monoclinic CdMgZnSSe2 [Cc, No. 9] (+0.75% uniaxial strain along [010]) was studied in DFT-r2SCAN, where its cell length a equals 7.116 angstrom, its cell parameter along the b axis equals 12.42 angstrom, its c lattice constant equals 7.104 angstrom, its ρ equals 4.388 g/cm3, its average nearest-neighbor distance ⟨d_NN⟩ equals 2.435 angstrom and its minimum distance from Zn to its nearest neighbors equals 2.341 angstrom. Within DFT-r2SCAN, trigonal HgZn2SeTe2 [P3m1, No. 156] is found to have a mean atomic volume of 29 Å3/atom. Within r2SCAN shifted to the HSE06 gap, tetragonal K3AuO2 [P4_2/mnm, No. 136] is found to have a long-wavelength refractive index of 1.81, an ε_∞ of 3.29, a refractive index at a wavelength of 589 nm of 1.87, a Δn (long-wavelength limit) of 0.072, a birefringence Δn at 589 nm of 0.082 and an Abbe coefficient of 18. NiPu2HfS5 [Cmc21] was studied in DFT-r2SCAN, where its saturation magnetisation μ_0M_s equals 0.67 T and its spin polarization ratio at the Fermi level equals 79 %. cubic Rb2CaMgF6 [Fm-3m, No. 225] (at 4.5 GPa) was studied in DFT-HSE06, where its lowest optical phonon frequency at Γ (imaginary shown as negative) equals 79.20 cm^-1. Within r2SCAN+U, CoSb2O6 [P321] is found to have a saturation magnetisation μ_0M_s of 0.12 T. Within DFT-r2SCAN, Cu2ZnSiSe2S2 [Pc] (temperature: 300) is found to have a c-axis phonon thermal conductivity κ_ph at T = 300 K (Boltzmann transport equation, r²SCAN meta-GGA) of 4.75 W/m·K. Within r2SCAN+rVV10, monoclinic Rb2GeSe3 [C2/m, No. 12] is found to have an electron effective mass along [010] of 0.77 m₀, an effective mass of electrons at an angle of 21° to the normal of the ab plane of 0.89 m₀ and an electron effective mass m_e* at 21° from a of 2.3 m₀. CaRhPdIn [F-43m] was studied in DFT-r2SCAN, where its DOS at the Fermi level equals 0.55 per eV per atom. cubic ordered Nb3In0.5Ga0.5 [Pm-3, No. 200] was studied in PET-OMAD-S (machine-learned potential), where its mean atomic volume equals 18 Å3/atom. Ba2Au4AlSi3 [P-4m2] was studied in DFT-r2SCAN, where its formation energy from the elements equals -0.5 eV per atom. Within r2SCAN with HSE06's shift, amorphous Al/In/Zn-doped SnO2 (7 cation % Al, 7 cation % In and 7 cation % Zn) (remark: a learned potential made the glass) is found to have a refractive index (633 nm) of 2.070.